orthorhombic Ca₂MgN₂ (space group No. 36)
functional: r²SCAN, for one domain at 0 K
magnitude of d_33 along [001]: 6.7 pC/N

rhombohedral K₃AgBr₄ (space group No. 160)
functional: r²SCAN+rVV10, for one domain at 0 K
magnitude of d_33 along [001]: 7.1 pC/N

orthorhombic Na₅Li₄Ta₃S₁₂ (space group No. 31)
functional: r²SCAN, for one domain at 0 K
magnitude of d_33 along [001]: 73.4 pC/N

tetragonal niobyl phosphate (space group No. 85)
functional: a symmetry test for piezoelectricity
magnitude of d_33 along [001]: 0.0 pC/N
maximum thickness-extensional electromechanical coupling k_t²: 0.0 %
largest d_33 over all crystal orientations: 0.0 pC/N
e_33,max: 0.00 C/m²
maximum e31,f: 0.00 C/m²
g_33,max: 0 mV m/N